Calculated properties

FeZrF6 in P-1 by r2SCAN+U -> energy offset ΔE to the next same-spin valence band 2.07 eV
LiAlB2O5 in C2/c by r2SCAN -> zz component of the Al electric-field-gradient tensor in its principal axis system -1.32 ×10²¹ V/m², Al-site field-gradient asymmetry parameter 0.94, unsigned quadrupole coupling constant (QCC) of Al 4.66 MHz, highest NQR transition frequency for Al 1.24 MHz